formula & symmetry & functional & result \\
\hline
BiPdTe & P213 & GGA-PBE & volume of the conventional unit cell (12 atoms) 309.1 Å³; volume per atom 25.76 Å³ \\
ZrVB$_4$ & Immm, no. 71 & GGA-PBEsol & unit cell volume (12 atoms) 107.5 Å³ \\
Mg$_3$CdIn$_2$Bi$_2$ & Fmmm, no. 69 & r2SCAN meta-GGA & volume of the conventional unit cell 807.0 Å³; number of formula units Z 4; volume per atom 25.22 Å³ \\
KTaN$_2$ & Fd-3m, no. 227 & WC & unit-cell volume 693.9 Å³; number of atoms in the cell 32; volume per atom 21.68 Å³ \\